With r²SCAN+rVV10, we obtain for Zr2PSe2 (R-3m) a position of the reflectivity dip of 530 nm and a reflectivity at the bottom of the spectral dip of 30 %.
With DFT-r2SCAN, we obtain for Mn2FeAuN (P4/mmm) a position of the reflectivity dip of 450 nm and a reflectivity at the bottom of the spectral dip of 39 %.
Calculations on SrMgPt (P4/nmm) with DFT-r2SCAN yield a position of the reflectivity dip of 450 nm and a reflectivity at the bottom of the spectral dip of 36 %.
Calculations on RhCuZnGa (F-43m) with DFT-r2SCAN yield a position of the reflectivity dip of 410 nm and a reflectivity at the bottom of the spectral dip of 29 %.
With DFT-r2SCAN, we obtain for SrMgAu2Si2 (P-3m1) a position of the reflectivity dip of 510 nm and a reflectivity at the bottom of the spectral dip of 40 %.
Calculations on Y4CNSe2 (P2/m) with DFT-r2SCAN yield a position of the reflectivity dip of 400 nm and a reflectivity at the bottom of the spectral dip of 22 %.
With DFT-r2SCAN, we obtain for Ti2Pd3Au4 (C2/m) a position of the reflectivity dip of 690 nm and a reflectivity at the bottom of the spectral dip of 53 %.
Calculations on Cu3Zn2Al2 (R-3m) with DFT-r2SCAN yield a position of the reflectivity dip of 610 nm and a reflectivity at the bottom of the spectral dip of 50 %.
With DFT-r2SCAN, we obtain for Ca5Ga2Al3Sn (P-6m2) a position of the reflectivity dip of 600 nm and a reflectivity at the bottom of the spectral dip of 50 %.
Calculations on BaIrSn5 (P4/mmm) with DFT-r2SCAN yield a position of the reflectivity dip of 390 nm and a reflectivity at the bottom of the spectral dip of 56 %.
With DFT-r2SCAN, we obtain for Sc3TiPt4 (I4/mmm) a position of the reflectivity dip of 460 nm and a reflectivity at the bottom of the spectral dip of 20 %.
Calculations on La8As3Se4S (R-3m) with r²SCAN+rVV10 yield a position of the reflectivity dip of 710 nm and a reflectivity at the bottom of the spectral dip of 6 %.
Calculations on Ru5CuSi4 (P4/mmm) with DFT-r2SCAN yield a position of the reflectivity dip of 450 nm and a reflectivity at the bottom of the spectral dip of 41 %.
Calculations on GdGa2 (P6/mmm) with DFT-r2SCAN yield a position of the reflectivity dip of 560 nm and a reflectivity at the bottom of the spectral dip of 42 %.
Calculations on MgAg2Au (I-4m2) with DFT-r2SCAN yield a position of the reflectivity dip of 480 nm and a reflectivity at the bottom of the spectral dip of 58 %.
With DFT-r2SCAN, we obtain for Nb5Pt3O (P63/mcm) a position of the reflectivity dip of 460 nm and a reflectivity at the bottom of the spectral dip of 50 %.
Calculations on Ti2Pd4Au3 (C2/m) with DFT-r2SCAN yield a position of the reflectivity dip of 630 nm and a reflectivity at the bottom of the spectral dip of 54 %.
With DFT-r2SCAN, we obtain for Sc5Ru4Pb (P4/mmm) a position of the reflectivity dip of 440 nm and a reflectivity at the bottom of the spectral dip of 42 %.
With DFT-r2SCAN, we obtain for Mg8Zn2Ga3 (Cmmm) a position of the reflectivity dip of 520 nm and a reflectivity at the bottom of the spectral dip of 67 %.
Calculations on YScMg4 (F-43m) with DFT-r2SCAN yield a position of the reflectivity dip of 650 nm and a reflectivity at the bottom of the spectral dip of 45 %.
With DFT-r2SCAN, we obtain for SrAgIn (Imm2) a position of the reflectivity dip of 670 nm and a reflectivity at the bottom of the spectral dip of 61 %.
Calculations on LaAgO3 (R-3c) with DFT-r2SCAN yield a position of the reflectivity dip of 580 nm and a reflectivity at the bottom of the spectral dip of 22 %.
Calculations on LaGaSi (P63/mmc) with DFT-r2SCAN yield a position of the reflectivity dip of 480 nm and a reflectivity at the bottom of the spectral dip of 38 %.
With DFT-r2SCAN, we obtain for LaIr (P63/mmc) a position of the reflectivity dip of 660 nm and a reflectivity at the bottom of the spectral dip of 42 %.